PaVO5 (Pbcm); r²SCAN+U; E$_{form}$: -3.15 eV/atom
monoclinic zirconium oxide (P2$_{1}$/c), aluminum–nitrogen complex (AlZr–NO); PBE0 (remark: Al_Zr–N_O(+6) has rearranged away from the named sites; Al_Zr–N_O(+6) may not be converged; the host may rearrange around Al_Zr(+1)); pairing energy (positive = bound) for (Al$_{\mathrm{Zr}}$–N$_{\mathrm{O}}$)$^{6+}$ formed from Al$_{\mathrm{Zr}}^{+}$ + N$_{\mathrm{O}}^{5+}$: 3.38 eV
BaSi$_{4}$O$_{9}$ (P$\bar{6}$c2), aluminum substitutional on silicon (AlSi), crystallographic site 2c: x/a = 1/3, y/b = 2/3, z/c = 0; r²SCAN with HSE06 band edges (remark: further charges may be stable); zero-phonon line for electron capture in charge state 0: 4.70 eV; structural relaxation energy after a defect of charge 0 captures an electron: 1.28 eV; average vibrational quantum for electron capture by a centre of charge 0: 85 meV; lower bound on the Huang–Rhys factor S for electron capture in charge state 0: 15.1; classical barrier for electron capture by multiphonon emission at a center of charge 0: 2.28 eV; luminescence band maximum for radiative capture of an electron by the defect with charge 0: 3.42 eV
NiAuIn$_{2}$ (P$\bar{3}$m1), (0001) face, In termination above Ni; DFT-r2SCAN; E$_{vac}$ − E$_{F}$: 3.98 eV
calcium indium sulfide (CaIn$_{2}$S$_{4}$) (Cmcm); r²SCAN shifted to the HSE06 gap; computed energy difference ΔE (absorption onset minus band gap): 0.40 eV; photon energy at which the direct absorption coefficient reaches 10 μm⁻¹: 3.02 eV; direct absorption coefficient at 589 nm: 1.1 per μm; maximum theoretical PV efficiency for a 0.5-micrometer-thick absorber (direct absorption only): 16.8 %
AcTeBr (Pnma); r²SCAN+rVV10; Ac 6d orbital occupancy per atom: 1.8; Ac 5f orbital occupancy per atom: 0.4; Ac 5f-band center vs. VBM (occupied states): -2.70 eV; Te 5s orbital occupancy per atom: 1.7; Te 5s-band center vs. VBM (occupied states): -9.93 eV; Te 5p orbital occupancy per atom: 4.5
Ni$_{10}$Zn$_{8}$GeAs$_{2}$ (P$\bar{3}$m1); DFT-r2SCAN; crystal density: 8.16 g cm⁻³; formation energy ΔE$_{cp}$ relative to the most competing phases: 48 meV per atom; cohesive energy (E$_{coh}$): 3.45 eV/atom; electronic DOS g(E$_{F}$): 0.49 per eV per atom
Ba$_{2}$Cd$_{2}$As$_{3}$ (C2/m), n-type carriers; HSE06 + SOC; thermopower S with 1e+18 carriers/cm³ at 900 K: -188 uV/K; thermopower S with 1e+19 carriers/cm³ at 900 K: -349 uV/K; thermopower S with 1e+20 carriers/cm³ at 900 K: -176 uV/K; thermopower S with 1e+21 carriers/cm³ at 900 K: -42 uV/K